Zr2NbCN2 (space group P-3m1)
functional: GGA-PBEsol
lowest optical-branch frequency at the BZ center (negative for an imaginary mode): 142.6 cm-1

GaBAs2 (space group P-4m2), biaxially strained by -1% in the (001) plane
functional: GGA-PBEsol
lowest optical-branch frequency at the BZ center (negative for an imaginary mode): 103.5 cm-1
isotropic average of the lattice thermal conductivity tensor at room temperature: 51.36 W m⁻¹ K⁻¹
basal-plane (⊥ c) lattice thermal conductivity at room temperature: 56.52 W m⁻¹ K⁻¹
c-axis lattice thermal conductivity at room temperature: 41.04 W m⁻¹ K⁻¹
lattice thermal conductivity (κxx + κyy + κzz)/3 at room temperature with one isotope per element: 53.85 W m⁻¹ K⁻¹

tetragonal TiPbO3, biaxially strained by +2.4% in the (100) plane
functional: GGA-PBE
lowest optical-branch frequency at the BZ center (negative for an imaginary mode): 90.29 cm-1
orientationally averaged electronic relative permittivity εr,∞: 5.951
n_avg (long-wavelength limit, mean over directions): 2.439
expt.: unstrained TiPbO3 (P4mm): electronic permittivity = 6.25, refractive index = 2.6977 (at 589 nm)

NiTiGe (space group P4/nmm)
functional: MACE-MPA-0 (machine-learned potential)
lowest optical-branch frequency at the BZ center (negative for an imaginary mode): 115.5 cm-1

SiGe (space group P3m1), at 1 GPa
functional: GGA-PBE
lowest optical-branch frequency at the BZ center (negative for an imaginary mode): 54.66 cm-1

AgMo3 (space group Pm-3n)
functional: MACE-MPA-0 (machine-learned potential)
lowest optical-branch frequency at the BZ center (negative for an imaginary mode): 73.14 cm-1

alpha-Hf, shear strain of +3% between the [0001] and [11-20] directions
functional: PET-OMAD-S (machine-learned potential)
lowest optical-branch frequency at the BZ center (negative for an imaginary mode): 64.04 cm-1

AlGa2NAs2 (space group I-4m2), biaxially strained by +1% in the (001) plane
functional: GGA-PBEsol
lowest optical-branch frequency at the BZ center (negative for an imaginary mode): 72.59 cm-1

2H-SiC (space group P63mc), at 6 GPa
functional: GGA-PBEsol
lowest optical-branch frequency at the BZ center (negative for an imaginary mode): 250.8 cm-1
isotropic average of the lattice thermal conductivity tensor at room temperature: 605.0 W m⁻¹ K⁻¹
basal-plane (⊥ c) lattice thermal conductivity at room temperature: 634.4 W m⁻¹ K⁻¹
c-axis lattice thermal conductivity at room temperature: 546.2 W m⁻¹ K⁻¹
lattice thermal conductivity (κxx + κyy + κzz)/3 at room temperature with one isotope per element: 694.4 W m⁻¹ K⁻¹
expt.: SiC (6H, P63mc) at ambient pressure: thermal conductivity = 4.89 W/(cm K), or 489 W/(m K) (anisotropic), thermal conductivity = 490 W/(m K) (single crystal, in the basal plane, 300 K, high purity), thermal conductivity = 273 W/(m K) (single crystal, along c, 300 K, semi-insulating)

WTa3C2 (space group P3m1)
functional: PET-MAD-S 1.6 (machine-learned potential)
lowest optical-branch frequency at the BZ center (negative for an imaginary mode): 52.37 cm-1

RuIrPtCu (space group P3m1)
functional: r²SCAN
lowest optical-branch frequency at the BZ center (negative for an imaginary mode): 56.11 cm-1

WVTaC2 (space group R3m)
functional: PET-OMat-S (machine-learned potential)
lowest optical-branch frequency at the BZ center (negative for an imaginary mode): 88.69 cm-1

NiCoVSi6 (space group I4mm)
functional: MACE-MPA-0 (machine-learned potential)
lowest optical-branch frequency at the BZ center (negative for an imaginary mode): 137.1 cm-1

half-Heusler CoTiSb (space group F-43m), biaxially strained by +2.4% in the (001) plane, cell otherwise fixed
functional: GGA-PBEsol
lowest optical-branch frequency at the BZ center (negative for an imaginary mode): 212.4 cm-1
orientationally averaged electronic relative permittivity εr,∞: 20.61
n_avg (long-wavelength limit, mean over directions): 4.540

Sn2CuAu (space group P-3m1)
functional: GGA-PBEsol
lowest optical-branch frequency at the BZ center (negative for an imaginary mode): 84.40 cm-1

VWC2 (space group P-3m1)
functional: MACE-MPA-0 (machine-learned potential)
lowest optical-branch frequency at the BZ center (negative for an imaginary mode): 148.3 cm-1